First-principles data

Formula & Symmetry & Functional & Remark & Result \\
\hline
CO2 & C2 & HISS & - & cell volume V 214.7 Å³; number of formula units Z 8; volume per atom 8.947 Å³ \\
Al5Sn & Cmmm & r2SCAN meta-GGA & - & cell volume V 213.6 Å³; number of formula units Z 2 \\
CaCdBr2 & R-3m & r2SCAN meta-GGA & doubtful: two programs disagree under PBEsol & unit cell volume (hexagonal axes, 12 atoms) 453.9 Å³ \\
CrB & Cmcm & DFT (PBEsol) & - & unit cell volume (Z = 4) 65.08 Å³ \\
Hg3Be2Se4Te & Imm2 & r2SCAN meta-GGA & - & cell volume (20 atoms) 494.6 Å³; volume per atom 24.73 Å³ \\
Cu2SnS2Se & Imm2 & PET-OMAD-S (machine-learned potential) & - & conventional cell volume 245.9 Å³; number of formula units Z 2; volume per atom 20.49 Å³ \\
TaHfVN3 & P-6 & DFT (PBEsol) & - & unit-cell volume (Z = 1) 64.71 Å³ \\
AgBiO2 & P63/mmc & DFT (PBE) & - & conventional cell volume (Z = 2) 151.6 Å³ \\
BaMn3Se4 & Cm & r2SCAN meta-GGA & - & cell volume V (Z = 4) 866.9 Å³; volume per atom 27.09 Å³ \\
C10Br22 & P-1 & rVV10 & - & unit-cell volume (Z = 1) 783.8 Å³ \\
Y5Sc3S8 & R-3m & r2SCAN meta-GGA & - & volume of the unit cell (hexagonal axes) 952.3 Å³; number of atoms in the cell 48 \\
AlTaC2 & R-3m & DFT (PBEsol) & - & volume of the conventional unit cell (hexagonal axes) 123.8 Å³; number of atoms in the cell 12 \\
WRuNi2 & I4/mmm & DFT (PBEsol) & - & unit cell volume 98.93 Å³; number of atoms in the cell 8 \\
V5Al & Cmmm & HISS & - & cell volume (Z = 2) 159.6 Å³ \\
CaPd6Sn4 & P-6m2 & r2SCAN meta-GGA & - & cell volume V 211.5 Å³; number of formula units Z 1 \\
C12H28N2O4Pd & P-1 & r2SCAN+rVV10 & - & conventional cell volume (Z = 1) 399.5 Å³ \\
RbMoO3 & Pm-3m & r2SCAN+rVV10 & - & volume of the unit cell 61.85 Å³; number of formula units Z 1; volume per atom 12.37 Å³ \\
coesite (SiO2) & - & r2SCAN meta-GGA & - & volume of the unit cell 550.1 Å³; number of atoms in the cell 48 \\
RbP3C5 & Amm2 & DFT (PBE) & - & cell volume (18 atoms) 355.8 Å³ \\
NiTi2 & Fm-3m & MACE-MPA-0 (machine-learned potential) & - & unit cell volume (12 atoms) 194.7 Å³ \\
ordered Ti2Sn0.5Ge0.5AsTe2 & I-42m & DFT-LDA & - & conventional cell volume 467.7 Å³; number of atoms in the cell 24; volume per atom 19.49 Å³ \\
hcp Li & P63/mmc & r2SCAN meta-GGA & - & volume of the unit cell (2 atoms) 41.98 Å³ \\
GaAlP2 & P-4m2 & PET-OMAD-S+D3(BJ) (machine-learned potential) & - & volume of the conventional unit cell 158.1 Å³; number of atoms in the cell 8 \\
CuB2PS2 & I-4m2 & DFT (PBE) & - & unit-cell volume (Z = 2) 162.6 Å³ \\